{"formula": "LiTaOsSi", "sg": "F-43m", "xc": "MS2", "average electron effective mass [mₑ]": 0.32}
{"formula": "wurtzite-kesterite Ag2ZnSiS4", "case": "V_S, Wyck. 2a, frac. coords. 0.82 0.34 0.72", "xc": "DD-RSH-CAM", "remark": "further charges may be stable", "trap level Et − Ev (0/2+) [eV]": 1.25, "trap depth Ec − Et (0/2+) [eV]": 2.29}
{"formula": "zincospiroffite (Zn2Te3O8)", "case": "C_O, Wyckoff site 8f, x = 0.24, y = 0.52, z = 0.46, optimal growth conditions for forming this defect", "xc": "r2SCAN with HSE06 band edges", "remark": "further charges may be stable", "defect formation energy ΔHD,q (q = +1, EF = EV) [eV]": 3.54, "defect formation energy ΔHD,q (q = 0, EF = EV) [eV]": 5.99, "defect formation energy ΔHD,q (q = -1, EF = EV) [eV]": 8.42}
{"formula": "monoclinic K2TiI2Br4", "sg": "No. 12", "xc": "r2SCAN+rVV10", "distance to the convex hull [meV/atom]": 6, "E_coh [eV per atom]": 3.25, "ρ [g/cc]": 3.88, "formation energy with SOC [eV per atom]": -1.507}
{"formula": "tetragonal CaSc2Ni3", "sg": "No. 123", "xc": "r2SCAN", "E_form [eV per atom]": -0.30}
{"formula": "LiIrS2", "sg": "R-3m", "xc": "HSE06", "softest optical mode frequency at q = 0 (negative if unstable) [cm-1]": 35.67}
{"formula": "orthorhombic La4O4Se3", "sg": "No. 38", "case": "temperature: 600 K", "xc": "r2SCAN", "median heat-carrier speed in the least thermally conductive direction [km/s]": 1.8, "median lifetime of heat-carrying phonons along the direction of lowest thermal conductivity [ps]": 10}
{"formula": "monoclinic CrBi3Se6S2", "sg": "No. 12", "case": "in the CrSb3Se6S2 lattice", "xc": "rev-vdW-DF2", "net magnetization [μB/atom]": 0.12}
{"formula": "monoclinic La5Se5S2", "sg": "No. 12", "xc": "r2SCAN+rVV10", "volume-normalized absorption cross section of a small nanosphere in water (400–700 nm) [μm²/μm³]": 2.1, "volume-normalized absorption cross section of a small nanosphere in water (700–1350 nm) [μm²/μm³]": 3.9}
{"formula": "amorphous Zn52Si30W18 oxide", "xc": "r2SCAN+rVV10", "remark": "a learned potential made the glass", "harmonic cV at 500 K [J/(g K)]": 0.554, "harmonic cV at 600 K [J/(g K)]": 0.578}
{"formula": "InGa3Se4", "sg": "Pm-3m", "xc": "HSE06", "average volume per atom [Å³/atom]": 21.8}
{"formula": "hexagonal Mg5Pd3Ag", "sg": "No. 193", "xc": "r2SCAN", "width of the photon-energy range with hyperbolic dispersion [eV]": 0.00, "average interband ε₂ between 800 and 2500 nm": 32}
{"formula": "orthorhombic Ca2MgAsP", "sg": "No. 36", "xc": "r2SCAN", "energy offset between the first and second valence bands [eV]": 0.03}
{"formula": "cubic Sr3Nb4O12", "sg": "No. 204", "xc": "r2SCAN with the coupling to phonons", "Sommerfeld coefficient γ (r2SCAN, SOC-corrected where applicable) [mJ/(mol K²)]": 10.63}
{"formula": "orthorhombic Lu3RuO7", "sg": "No. 38", "case": "temperature: 300 K", "xc": "r2SCAN", "cubic-to-harmonic force ratio in percent at classical thermal displacements": 15, "four-phonon share of heat-carrying phonon scattering in per cent": 9, "tunnelling contribution as a percentage of thermal conductivity": 17}
{"formula": "Sc2NiCu", "sg": "P4/mmm", "xc": "r2SCAN", "CIE L*": 65, "a* value": 0.00, "color parameter b*": 0.00, "chroma C*": 0.00}